DFT results

Calculations on BaAg₂Bi₂ in P2₁/m, No. 11 with r2SCAN+rVV10 yield an interband ε2 averaged over 800–2500 nm of 16.